First-principles data

Within DFT (r2SCAN), a neutral Zn vacancy in MgZnPdF6 (P-31c) (Zn-rich) is found to have a formation energy before relaxation of 8.06 eV and a change in net magnetisation of 0.0 μB.
Within DFT (r2SCAN), a neutral Ta vacancy in TiTaC2 (R-3m) (Ta-rich) is found to have a formation energy before relaxation of 6.50 eV and a change in net magnetisation of 0.0 μB.
A neutral La monovacancy (V_La) in LaRh2Si2 (I4/mmm) (lanthanum chemical potential at its upper limit) was studied in DFT (r2SCAN), where its formation energy before relaxation equals 4.13 eV and its change in net magnetisation equals 0.0 μB.
A neutral Y monovacancy (V_Y) in YMoC2 (Pnma) (yttrium chemical potential at its upper limit) was studied in DFT (r2SCAN), where its formation energy before relaxation equals 6.30 eV and its change in net magnetisation equals 0.0 μB.
Within DFT (r2SCAN), a neutral F vacancy in ErSF (P4/nmm) (F-rich) is found to have a formation energy before relaxation of 6.76 eV.
Within r2SCAN+rVV10, a neutral Te monovacancy (V_Te) in Cd3BeTe4 (I-42m) (tellurium chemical potential at its upper limit) is found to have a formation energy before relaxation of 4.12 eV and a change in net magnetisation of 0.0 μB.
A neutral Y vacancy in Y3Ni4B4C3 (I4/mmm) (site 2a at 0 0 0, Y-rich) was studied in DFT (r2SCAN), where its formation energy before relaxation equals 4.80 eV and its change in net magnetisation equals 0.0 μB.
A neutral Gd monovacancy (V_Gd) in antiperovskite Gd3AlC (gadolinium chemical potential at its upper limit) was studied in DFT (r2SCAN), where its formation energy before relaxation equals 4.52 eV and its change in net magnetisation equals 8.1 μB.
Within DFT (r2SCAN), a neutral Zn monovacancy (V_Zn) in La2Zn6Ge3 (P-62m) (Wyckoff position 3g (0.71, 0, 0.5), Zn-rich limit) is found to have a formation energy before relaxation of 0.72 eV.
Within r2SCAN+rVV10, a neutral As monovacancy (V_As) in Ca5As3 (P6_3/mcm) (arsenic chemical potential at its upper limit) is found to have a formation energy before relaxation of 4.50 eV and a change in net magnetisation of -1.1 μB.
Within DFT (r2SCAN), a neutral Hf monovacancy (V_Hf) in Ba8HfTi7O24 (I4mm) (hafnium chemical potential at its upper limit) is found to have a formation energy before relaxation of 18.08 eV and a change in net magnetisation of 2 μB.
A neutral Ru monovacancy (V_Ru) in Ru2HfSi (Fm-3m) (ruthenium chemical potential at its upper limit) was studied in DFT (r2SCAN), where its formation energy before relaxation equals 1.73 eV and its change in net magnetisation equals 0.0 μB.
Within DFT (r2SCAN), a neutral O monovacancy (V_O) in Ca4ZnO5 (I4) (Wyckoff 2a, (x, y, z) = (0, 0, 0.04), O-rich chemical potentials) is found to have a formation energy before relaxation of 6.02 eV and a change in net magnetisation of 0.0 μB.
A neutral Se monovacancy (V_Se) in KTm2Cu3Se5 (Cmcm) (4c site (0, 0.75, 0.25), under Se-rich conditions) was studied in DFT (r2SCAN), where its formation energy before relaxation equals 4.18 eV and its change in net magnetisation with 4f moments omitted equals 0.0 μB.
Within DFT (r2SCAN), a neutral Ba monovacancy (V_Ba) in BaAuSn3 (I4mm) (barium chemical potential at its upper limit) is found to have a formation energy before relaxation of 3.13 eV.
A neutral La monovacancy (V_La) in delafossite LaCuO2 (R-3m) (lanthanum chemical potential at its upper limit) was studied in DFT (r2SCAN), where its formation energy before relaxation equals 12.73 eV and its change in net magnetisation equals 3 μB.
Within DFT (r2SCAN), a neutral Mg monovacancy (V_Mg) in MgZn7O8 (Cm) (magnesium chemical potential at its upper limit) is found to have a formation energy before relaxation of 9.25 eV and a change in net magnetisation of 1.9 μB.
A neutral Ge vacancy in A15 Mo3Ge (Pm-3n) (Ge-rich) was studied in DFT (r2SCAN), where its formation energy before relaxation equals 3.16 eV and its change in net magnetisation equals 0.0 μB.
A neutral Ag monovacancy (V_Ag) in DyAgPb (P6_3mc) (silver chemical potential at its upper limit) was studied in DFT (r2SCAN), where its formation energy before relaxation equals 0.78 eV and its change in net magnetisation with 4f moments omitted equals 0.0 μB.
A neutral Te monovacancy (V_Te) in C4H20MnN4Te2 (C2/c) (tellurium chemical potential at its upper limit) was studied in r2SCAN+rVV10, where its formation energy before relaxation equals 1.42 eV and its change in net magnetisation equals 0.0 μB.
A neutral Al vacancy in MoCr2MnAl2 (P4mm) (site 1b at 0.5 0.5 0.18, Al-rich) was studied in DFT (r2SCAN), where its formation energy before relaxation equals 3.02 eV and its change in net magnetisation equals -1.5 μB.
A neutral As monovacancy (V_As) in anorpiment (As2S3) (Wyckoff 2i, x = 0.39, y = 0.36, z = 0.67, arsenic-rich growth) was studied in r2SCAN+rVV10, where its formation energy before relaxation equals 3.93 eV and its change in net magnetisation equals 1 μB.
A neutral Sc vacancy in ScPt2In (Fm-3m) (Sc-rich) was studied in DFT (r2SCAN), where its formation energy before relaxation equals 3.87 eV and its change in net magnetisation equals 0.0 μB.
A neutral Al vacancy in Ca13Al14 (C2/m) (site 8j at 0.16 0.37 0.58, Al-rich) was studied in DFT (r2SCAN), where its formation energy before relaxation equals 1.21 eV.
A neutral La monovacancy (V_La) in double perovskite La2ZnRhO6 (lanthanum chemical potential at its upper limit) was studied in DFT (r2SCAN), where its formation energy before relaxation equals 12.39 eV and its change in net magnetisation equals 3 μB.
A neutral Co vacancy in TmCoGa5 (P4/mmm) (Co-rich) was studied in DFT (r2SCAN), where its formation energy before relaxation equals 1.69 eV and its change in net magnetisation with 4f moments omitted equals 0.0 μB.
Within r2SCAN+rVV10, a neutral Te monovacancy (V_Te) in Cd4Te3Se (Pmm2) (1c site (0.5, 0, 0.26), under Te-rich conditions) is found to have a formation energy before relaxation of 3.68 eV and a change in net magnetisation of 0.0 μB.
Within r2SCAN+U, a neutral O monovacancy (V_O) in Sr8Co8O23 (I4mm) (8c site (0.12, 0.12, 0.71), under O-rich conditions) is found to have a formation energy before relaxation of 1.43 eV.